Simulation summary

DFT-r2SCAN predicts that Mg6MnS8 (space group Fm-3m) (T/K = 300) has a κph of 6.0 W/(m·K), a lattice thermal conductivity without isotope scattering of 6.2 W/(m·K), a lattice contribution to the thermal conductivity with 100 nm grains of 4.3 W/(m·K), a thermal diffusivity due to phonons of 3.0 mm²/s, a constant-volume volumetric heat capacity ρc_v of 2.02 MJ/(m³ K) and a heat-capacity-weighted anharmonic phonon linewidth as a percentage of frequency of 1.3. DFT-r2SCAN gives PZO (space group P2_1/c) (T/K = 600) a κph of 1.7 W/(m·K), a lattice thermal conductivity without isotope scattering of 1.7 W/(m·K), a lattice contribution to the thermal conductivity with 100 nm grains of 1.5 W/(m·K), a thermal diffusivity due to phonons of 0.66 mm²/s, a constant-volume volumetric heat capacity ρc_v of 2.62 MJ/(m³ K) and a heat-capacity-weighted anharmonic phonon linewidth as a percentage of frequency of 7.3. r2SCAN+rVV10 gives potassium trisulfide (space group Cmc2_1) (T/K = 300) a κph of 1.2 W/(m·K), a lattice thermal conductivity without isotope scattering of 1.2 W/(m·K), a lattice contribution to the thermal conductivity with 100 nm grains of 1.0 W/(m·K), a thermal diffusivity due to phonons of 0.80 mm²/s, a constant-volume volumetric heat capacity ρc_v of 1.46 MJ/(m³ K) and a heat-capacity-weighted anharmonic phonon linewidth as a percentage of frequency of 3.7. DFT-r2SCAN gives TbBi2O4I (space group P4/mmm) (T/K = 300) a κph of 5.8 W/(m·K), a lattice thermal conductivity without isotope scattering of 5.8 W/(m·K), a lattice contribution to the thermal conductivity with 100 nm grains of 4.3 W/(m·K), a thermal diffusivity due to phonons of 3.0 mm²/s, a constant-volume volumetric heat capacity ρc_v of 1.93 MJ/(m³ K) and a heat-capacity-weighted anharmonic phonon linewidth as a percentage of frequency of 2.9.